According to vdW-DF2, Ba<sub>2</sub>V<sub>2</sub>Te<sub>2</sub>O<sub>11</sub> (space group P2<sub>1</sub>/m) has a cell volume V (34 atoms) of 596.4 Å³ and a volume per atom of 17.54 Å³.